First-principles data

Formula & Space group & Functional & Result \\
\hline
Al$_2$CuPd$_2$Y$_3$Mg & Amm2 & r2SCAN+rVV10 & cell volume 359.4 Å³; number of formula units Z 2; volume per atom 19.96 Å³ \\
SrMgF4 & I41/a & hybrid DFT (HSE06) & cell volume 344.8 Å³; number of atoms in the cell 24; volume per atom 14.37 Å³ \\
Nb$_4$V$_2$C$_3$ & P$\bar{3}$m1 & DFT (r2SCAN) & cell volume 118.8 Å³; number of formula units Z 1 \\
PtNiGeSi & Pmc21 & DFT (PBE) & cell volume 117.6 Å³; number of atoms in the cell 8; volume per atom 14.70 Å³ \\
NiZr2O5 & P21/c & r2SCAN+U & cell volume (64 atoms) 763.5 Å³ \\
ZnRu$_2$Ce$_2$ & Immm & hybrid DFT (HSE06) & cell volume 194.1 Å³; number of atoms in the cell 10 \\
Hg$_3$Cd$_2$STe$_4$ & Cm & HISS+SOC & cell volume 647.8 Å³; number of atoms in the cell 20 \\
zinc-blende beryllium sulfide & F$\bar{4}$3m & r2SCAN+rVV10 & cell volume (Z = 4) 115.1 Å³ \\